According to r2SCAN meta-GGA, Al₄Fe₈Y [I4/mmm, no. 139] has a normalized volume derivative of the magnetic moment, (V/M)(dM/dV) of 0.92 and a bulk modulus B of 121 GPa.
According to r2SCAN meta-GGA, CaSrBa₄ [P2/m, no. 10] has a normalized volume derivative of the magnetic moment, (V/M)(dM/dV) of 0.40 and a bulk modulus B of 9.8 GPa.
At the r²SCAN+U level, VSe2O6 [P4cc] shows a normalized volume derivative of the magnetic moment, (V/M)(dM/dV) of 0.20 and a bulk modulus B of 35.7 GPa.
At the r2SCAN meta-GGA level, β-FeTiH [Pmma, no. 51] shows a normalized volume derivative of the magnetic moment, (V/M)(dM/dV) of 3.06 and a bulk modulus B of 137 GPa.
At the r²SCAN+rVV10 level, ScP₂Se₆ [R3, no. 146] shows a normalized volume derivative of the magnetic moment, (V/M)(dM/dV) of 0.03 and a bulk modulus B of 18.0 GPa.
At the r²SCAN+U level, Ni₇LuO₁₂ [Im-3, no. 204] shows a normalized volume derivative of the magnetic moment, (V/M)(dM/dV) of 1.44 and a bulk modulus B of 210 GPa.
At the r²SCAN+U level, Cu3CrF8 [C2] shows a normalized volume derivative of the magnetic moment, (V/M)(dM/dV) of 0.03 and a bulk modulus B of 53.8 GPa.
According to r2SCAN meta-GGA, Ga₃Co₄Ge [R3, no. 146] has a normalized volume derivative of the magnetic moment, (V/M)(dM/dV) of 2.12 and a bulk modulus B of 166 GPa.
According to r2SCAN meta-GGA, Ru₄MnV₅ [P4/mmm, no. 123] has a normalized volume derivative of the magnetic moment, (V/M)(dM/dV) of 3.70 and a bulk modulus B of 196 GPa.
According to r2SCAN meta-GGA, InIrY₄ [F-43m, no. 216] has a normalized volume derivative of the magnetic moment, (V/M)(dM/dV) of 7.75 and a bulk modulus B of 68.1 GPa.
According to r2SCAN meta-GGA, VPt₂Ge [Pmma, no. 51] has a normalized volume derivative of the magnetic moment, (V/M)(dM/dV) of 2.68 and a bulk modulus B of 177 GPa.
According to r²SCAN+rVV10, V₄CTe₅ [C2/m, no. 12] has a normalized volume derivative of the magnetic moment, (V/M)(dM/dV) of 1.52 and a bulk modulus B of 26.9 GPa.
According to r2SCAN meta-GGA, Sc3Sn [Pm-3m] has a normalized volume derivative of the magnetic moment, (V/M)(dM/dV) of 0.30 and a bulk modulus B of 69.7 GPa.
At the r2SCAN meta-GGA level, Al₂NiMn [P4/mmm, no. 123] shows a normalized volume derivative of the magnetic moment, (V/M)(dM/dV) of 1.38 and a bulk modulus B of 125 GPa.
At the r2SCAN meta-GGA level, FeSmSi [P4/nmm, no. 129] (remark: 4f moments left out) shows a normalized volume derivative of the magnetic moment, (V/M)(dM/dV) of 0.84 and a bulk modulus B of 85.2 GPa.
According to r2SCAN meta-GGA, Mg2CoRuGe2 [Ibam] has a normalized volume derivative of the magnetic moment, (V/M)(dM/dV) of 5.62 and a bulk modulus B of 99.4 GPa.
At the r2SCAN meta-GGA level, La2ScIn2 [C2/m] shows a normalized volume derivative of the magnetic moment, (V/M)(dM/dV) of 1.43 and a bulk modulus B of 48.3 GPa.
At the r2SCAN meta-GGA level, RuFeP [Pnma, no. 62] shows a normalized volume derivative of the magnetic moment, (V/M)(dM/dV) of 2.81 and a bulk modulus B of 211 GPa.
At the r2SCAN meta-GGA level, FeMnVTi [P4mm, no. 99] shows a normalized volume derivative of the magnetic moment, (V/M)(dM/dV) of 2.70 and a bulk modulus B of 86.3 GPa.
At the r2SCAN meta-GGA level, Rh₅CoW₂ [Amm2, no. 38] shows a normalized volume derivative of the magnetic moment, (V/M)(dM/dV) of 1.65 and a bulk modulus B of 293 GPa.
At the r2SCAN meta-GGA level, Co₂Ba₂As₂N [P-1, no. 2] shows a normalized volume derivative of the magnetic moment, (V/M)(dM/dV) of 1.46 and a bulk modulus B of 55.9 GPa.
At the r2SCAN meta-GGA level, PtRhCoFe [I-4m2, no. 119] shows a normalized volume derivative of the magnetic moment, (V/M)(dM/dV) of 0.47 and a bulk modulus B of 206 GPa.
At the r²SCAN+U level, MoMn₂Sr₃O₉ [P-3m1, no. 164] shows a normalized volume derivative of the magnetic moment, (V/M)(dM/dV) of 0.29 and a bulk modulus B of 157 GPa.
At the r2SCAN meta-GGA level, ZnCoSc₂C [P4/mmm, no. 123] shows a normalized volume derivative of the magnetic moment, (V/M)(dM/dV) of 3.74 and a bulk modulus B of 118 GPa.